Q: What does r2SCAN with HSE06 band edges give for a H_i center in GeSi3 (space group P-4m2, No. 115) (at the chemical potential limit most favorable to the defect)?
A: The formation energy in the +1 charge state with the Fermi level at the valence band maximum is 1.62 eV, the formation energy in the 0 charge state with the Fermi level at the valence band maximum is 2.51 eV and the formation energy in the -1 charge state with the Fermi level at the valence band maximum is 2.77 eV.

Task: estimate the DFT (r2SCAN) result for InCo2Ta (space group Fm-3m, No. 225).
Answer: lowest zone-centre optic mode frequency (negative when imaginary) 159.9 cm-1

Q: What does r2SCAN+rVV10 give for C13H11BF2N2O (space group P-1)?
A: The O NQCC (absolute value) is 7.93 MHz and the O NQR frequency ν_NQR (highest line) is 2.37 MHz.

Q: What does DFT (r2SCAN) give for BiGdCa2O6 (space group R3, No. 146)?
A: The Nv at room temperature is 5.1e+20 per cm³, the splitting between the top valence band and the next same-spin band is 0.02 eV and the magnitude of the VBM offset between spin channels is 0.22 eV.

Task: estimate the DFT (r2SCAN) result for Y2CO (space group R-3m, No. 166).
Answer: minimum yttrium–carbon bond distance d_min 2.46 Å and minimum yttrium–oxygen bond distance d_min 2.51 Å

Q: What does DFT (PBEsol) give for BeLi2SiTe4 (space group I-4, No. 82)?
A: The lowest zone-centre optic mode frequency (negative when imaginary) is 47.04 cm-1, the direction-averaged optical dielectric constant is 7.210, the static refractive index n(0) averaged over directions is 2.685 and the double refraction (ne − no) is 0.082.

Q: What does BLYP give for TiTaInC (space group P-6m2)?
A: The ΔHf is -0.55 eV per atom.

Task: estimate the DFT (r2SCAN) result for Al5BN6 (space group P31m, No. 157) (+2% axial strain in the [0001] direction).
Answer: average volume per atom 9.7 Å³/atom

Task: estimate the r2SCAN+rVV10 result for cubic NaCl(100) on top of cubic AgCl(100), fit 2.
Answer: work of separation per unit area 0.321 J/m2, smallest cross-interface atomic separation 2.94 Å and potential step due to the interface dipole -0.273 eV

Q: What does r2SCANh give for Sn16Ti7ZrO32 (space group I222, No. 23)?
A: The average volume per atom is 15.5 Å³/atom.

Task: estimate the DFT (r2SCAN) result for RhInCa2O6 (space group P2_1/c, No. 14).
Answer: 11 component of the elastic stiffness tensor in Voigt notation 225 GPa, 12 component of the elastic stiffness tensor in Voigt notation 125 GPa, 13 component of the elastic stiffness tensor in Voigt notation 107 GPa, 22 component of the elastic stiffness tensor in Voigt notation 264 GPa, 23 component of the elastic stiffness tensor in Voigt notation 109 GPa and 33 component of the elastic stiffness tensor in Voigt notation 252 GPa

Task: estimate the r2SCAN+rVV10 result for C9H10N4S2 (space group P-1, No. 2).
Answer: effective electron mass at 5° to the [10−1] direction 1.9 m₀, me* at 12° from the (010) plane normal 5.2 m₀ and effective electron mass at 23° to the [101] direction 6.5 m₀